DFT results

At the DFT (r2SCAN) level, TiVN2 [P2/c, no. 13] shows a largest site-resolved magnetic moment of 1.22 Bohr magnetons, a μ_0M_s of 0.00 T, a magnitude of the spin polarisation P at the Fermi energy of 0.00 % and an energy of the lowest non-ferromagnetic order relative to the ferromagnetic state of -183 meV per magnetic atom.
At the DFT (r2SCAN) level, PuCuHg [P63/mmc, no. 194] shows a largest site-resolved magnetic moment of 5.15 Bohr magnetons, a μ_0M_s of 0.00 T, a magnitude of the spin polarisation P at the Fermi energy of 0.00 % and an energy of the lowest non-ferromagnetic order relative to the ferromagnetic state of -25 meV per magnetic atom.
At the r2SCAN+rVV10 level, YCuNiS4 [P-1, no. 2] (remark: the magnetic order is undecided) shows a largest site-resolved magnetic moment of 1.12 Bohr magnetons, a μ_0M_s of 0.00 T, a magnitude of the spin polarisation P at the Fermi energy of 100 % and an energy of the lowest non-ferromagnetic order relative to the ferromagnetic state of -1 meV per magnetic atom.
At the r2SCAN+U+rVV10 level, CuO [C2/c] shows a largest site-resolved magnetic moment of 0.64 Bohr magnetons, a μ_0M_s of 0.00 T and an energy of the lowest non-ferromagnetic order relative to the ferromagnetic state of -51 meV per magnetic atom. When CuO (phase not stated) is measured, the ordered moment is 0.68 μB (for Cu, very low temperature).
At the DFT (r2SCAN) level, Gd16VSi7O40 [P1, no. 1] (remark: the magnetic order is undecided) shows a largest site-resolved magnetic moment of 6.87 Bohr magnetons, a μ_0M_s of 0.01 T and an energy of the lowest non-ferromagnetic order relative to the ferromagnetic state of -2 meV per magnetic atom.
According to hybrid DFT (HSE06), Ni6V2O9 [P-1, no. 2] has a largest site-resolved magnetic moment of 1.69 Bohr magnetons, a μ_0M_s of 0.00 T and an energy of the lowest non-ferromagnetic order relative to the ferromagnetic state of -52 meV per magnetic atom.
According to DFT (r2SCAN), V7S12 [C2/m] has a largest site-resolved magnetic moment of 1.61 Bohr magnetons, a μ_0M_s of 0.32 T, a magnitude of the spin polarisation P at the Fermi energy of 100 % and an energy of the lowest non-ferromagnetic order relative to the ferromagnetic state of 4 meV per magnetic atom.
At the r2SCAN+U level, antipovite (Cu5O2(PO4)2) shows a largest site-resolved magnetic moment of 0.70 Bohr magnetons, a μ_0M_s of 0.00 T and an energy of the lowest non-ferromagnetic order relative to the ferromagnetic state of -15.8 meV per magnetic atom.
At the DFT (r2SCAN) level, Mg2CoIr5B2 [P4/mbm, no. 127] shows a largest site-resolved magnetic moment of 2.30 Bohr magnetons, a μ_0M_s of 0.00 T, a magnitude of the spin polarisation P at the Fermi energy of 0.00 % and an energy of the lowest non-ferromagnetic order relative to the ferromagnetic state of -19 meV per magnetic atom.
At the DFT (r2SCAN) level, CoGa4N5 [P3m1, no. 156] (remark: the magnetic order is undecided) shows a largest site-resolved magnetic moment of 2.25 Bohr magnetons and a μ_0M_s of 0.00 T.
At the DFT (r2SCAN) level, MnGaSi [Fdd2] shows a largest site-resolved magnetic moment of 2.15 Bohr magnetons, a μ_0M_s of 0.00 T and an energy of the lowest non-ferromagnetic order relative to the ferromagnetic state of -170 meV per magnetic atom.
According to DFT (r2SCAN), Mn2Fe5Al [R-3m, no. 166] has a largest site-resolved magnetic moment of 3.22 Bohr magnetons, a μ_0M_s of 2.26 T, a magnitude of the spin polarisation P at the Fermi energy of 53 % and an energy of the lowest non-ferromagnetic order relative to the ferromagnetic state of 15 meV per magnetic atom.
At the r2SCAN+U level, KCoMn2O6 [P-31m, no. 162] (remark: the magnetic order is undecided) shows a largest site-resolved magnetic moment of 2.67 Bohr magnetons, a μ_0M_s of 0.52 T and an energy of the lowest non-ferromagnetic order relative to the ferromagnetic state of 0.0 meV per magnetic atom.
At the DFT (r2SCAN) level, gadolinium oxytelluride [I4/mmm, no. 139] shows a largest site-resolved magnetic moment of 6.85 Bohr magnetons, a μ_0M_s of 0.00 T and an energy of the lowest non-ferromagnetic order relative to the ferromagnetic state of -5 meV per magnetic atom.
According to DFT (r2SCAN), Mn3C2 [R-3c, no. 167] has a largest site-resolved magnetic moment of 2.22 Bohr magnetons, a μ_0M_s of 1.65 T, a magnitude of the spin polarisation P at the Fermi energy of 28 % and an energy of the lowest non-ferromagnetic order relative to the ferromagnetic state of 78 meV per magnetic atom.
At the DFT (r2SCAN) level, Ni5Be4Te [P4/nmm, no. 129] (remark: the magnetic order is undecided) shows a largest site-resolved magnetic moment of 0.13 Bohr magnetons, a μ_0M_s of 0.02 T, a magnitude of the spin polarisation P at the Fermi energy of 1 % and an energy of the lowest non-ferromagnetic order relative to the ferromagnetic state of -1 meV per magnetic atom.